Q: What does r²SCAN+rVV10 give for Ba₅Ga₂Se₈ [Cmce]?
A: The calculated direct band gap is 2.36 eV.

Task: estimate the PET-MAD-S 1.6 (machine-learned potential) result for Al₂As₄Ca₃ [C2/c] ((010) in-plane biaxial strain of -2.4%) (remark: without LO-TO splitting).
Answer: highest-frequency Γ mode without LO–TO splitting 384 cm-1

Q: What does r²SCAN+rVV10 give for F-43m ErAuSn(110) on I-42d CuGaSe2(110)?
A: The ideal work of separation is 1.35 J m⁻², the shortest distance across the interface is 2.45 Å and the interface dipole Δ is -0.699 eV.

Q: What does r²SCAN with spin–orbit coupling give for CoIr₄Rh₃ [C2/m]?
A: The magnetocrystalline anisotropy K is 1.94 MJ/m³ and the MCA energy is 1.3 meV per magnetic atom.

Task: estimate the SOGGA11-X result for AuBHg₂Se₄ [I4̄].
Answer: cell volume per atom 24.5 Å³/atom

Q: What does rev-vdW-DF2 give for CCuNO [P2₁/m]?
A: The lowest optical-branch frequency at the BZ center (negative for an imaginary mode) is 63.63 cm-1.

Task: estimate the r2SCAN result for Bi₂S₆V₃ [P6₃/mcm].
Answer: closest V–S contact distance 2.35 Å and closest Bi–S contact distance 2.82 Å

Q: What does r2SCAN give for Zr3RhAl3 [Cmcm]?
A: The heat of formation is -0.64 eV per atom.

Task: estimate the r²SCAN+rVV10 result for C₆H₉ClN₂O₆S [P2₁].
Answer: average atomic basin volume of carbon from Bader analysis 10.7 Å3, average atomic basin volume of hydrogen from Bader analysis 4.1 Å3, average atomic basin volume of oxygen from Bader analysis 16.1 Å3, average atomic basin volume of nitrogen from Bader analysis 13.9 Å3, average atomic basin volume of sulfur from Bader analysis 5.6 Å3 and average atomic basin volume of chlorine from Bader analysis 5.3 Å3

Task: estimate the r2SCAN result for Ga₅HfNi₂ [I4/mmm].
Answer: ħω_p (intraband, unscreened) 4.50 eV, unscreened plasma energy (minimum over polarisation directions) 3.49 eV, lowest bulk plasmon energy 15.34 eV, percentage of solar radiation absorbed by an opaque slab 42 %, daylight transmittance of a 10 nm film 19 % and width of the hyperbolic frequency range 0.00 eV

Task: estimate the PBEsol result for CoCu₃Ni₃ [Cm].
Answer: near-Fermi-level density of states (DOS, window half-width ≈ 0.4 eV) 0.993 states/eV per atom, near-EF spin polarization -51.88 % and highest spin moment of any atom 1.623 μB

Q: What does r2SCAN give for PdPt2Ag4 [R-3m]?
A: The unscreened plasma frequency is 6.65 eV, the square root of the mean-square Fermi velocity is 8.32 ×10⁵ m/s, the bulk resistivity × electron mean free path is 9.53 ×10⁻¹⁶ Ω m², the smallest principal plasma frequency is 4.76 eV, the maximum Drude plasma frequency is 7.42 eV and the resistivity scaling figure of merit ρλ for the best axis is 7.56 ×10⁻¹⁶ Ω m².

Q: What does HSE06 with spin–orbit coupling give for n-type carriers in As₂CaMg₂ [P3̄m1]?
A: The Seebeck coefficient S at T = 300 K and doping concentration 1e+18 cm⁻³ is -548 μV/K, the Seebeck coefficient S at T = 300 K and doping concentration 1e+19 cm⁻³ is -351 μV/K, the Seebeck coefficient S at T = 300 K and doping concentration 1e+20 cm⁻³ is -166 μV/K and the Seebeck coefficient S at T = 300 K and doping concentration 1e+21 cm⁻³ is -39 μV/K.

Task: estimate the r²SCAN+U result for K₂O₁₁ScU₃ [C2/c].
Answer: ΔE_hull 15 meV/atom and crystallographic density Dx 6.74 g/cm³

Q: What does r2SCAN give for Al₃La₄O₁₀ [I4/mmm]?
A: The reflectivity at 450 nm is 13 %, the reflectivity at 550 nm is 10 %, the reflectivity at 633 nm is 11 % and the reflectivity at 650 nm is 12 %.

Q: What does r2SCAN give for ScHfW4 [F-43m]?
A: The scandium 3d occupation number per atom is 1.8, the centroid of the occupied Sc 3d PDOS (EF = 0) is -1.29 eV, the hafnium 5d occupation number per atom is 3.0, the centroid of the occupied Hf 5d PDOS (EF = 0) is -1.48 eV, the tungsten 5d occupation number per atom is 5.0 and the centroid of the occupied W 5d PDOS (EF = 0) is -2.13 eV.